| Compound | Symmetry | Case | Theory | Result |
|---|---|---|---|---|
| CaGeO3 wollastonite | - | - | HSE06 with spin-orbit coupling | computed bandgap 5.42 eV |
| In2HfF6 | C2/m | - | r²SCAN+rVV10 | exfoliation energy per unit area 14.1 meV Å⁻²; exfoliation energy per atom 40 meV atom⁻¹; monolayer ionization energy 6.15 eV |
| orthorhombic RbLiTl2Se2 | Pmc21 | - | r²SCAN+rVV10 | Se 4p-band center vs. VBM (occupied states) -1.29 eV |
| triclinic CsCa(N3)3·H2O | P-1 | - | DFT-r2SCAN | max. phonon frequency 3554 cm^-1; maximum ωLO(Γ) 3554 cm^-1; mean vibrational frequency 686 cm^-1; ΘD from the first moment of the phonon DOS 1317 K; widest gap in the phonon density of states 1235 cm^-1; zero-point vibrational energy 127.6 meV atom⁻¹ |
| tetragonal NbWNi14 | P4/mmm | - | DFT-r2SCAN | on-site magnetic moment m_Nb -0.07 μ_B; on-site magnetic moment m_W -0.06 μ_B |
| PuIr3B2 | P6/mmm | +1.6% biaxial strain in the (0001) plane | MGGAC | magnetic moment per atom 0.88 Bohr magnetons per atom |
| K2NaCrCl6 | Fm-3m | - | DFT-HSE06 | computed minimum vertical gap between the valence and conduction bands 3.93 eV |
| Fm-3m NbN(100) on P-4m2 HgCdTe2(001) [zincblende (100)] | - | - | r²SCAN+rVV10 | minimum distance across the interface d_min 2.85 Å; dipole-induced potential shift at the interface -0.954 eV |
| rhombohedral PbCdF6 | R-3 | (0001) surface plane | DFT-r2SCAN | surface energy γ 0.46 J m-2 |
| triclinic YPdF5 | P-1 | - | DFT-r2SCAN | isochoric specific heat capacity (298 K) 0.515 J/g·K |
| orthorhombic WCoNi6 | Fmmm | - | DFT-r2SCAN | computed bandgap 0.00 eV |
| tetragonal Ta2Hf2Ru | I4/mmm | - | DFT-HSE06 | computed bandgap 0.00 eV |